Computed values

K2AgTaS4 (No. 70) by r²SCAN+rVV10 => energy above the hull (EAH) 0.0 meV atom⁻¹, atomization energy per atom 4.39 eV atom⁻¹, mass density 3.81 g/cm^3, formation enthalpy with spin-orbit coupling -1.182 eV atom⁻¹
Cu3VTe3Se (No. 160) by DFT (r2SCAN) => energy above the hull (EAH) 2 meV atom⁻¹, atomization energy per atom 3.58 eV atom⁻¹, mass density 5.90 g/cm^3, formation enthalpy with spin-orbit coupling -0.364 eV atom⁻¹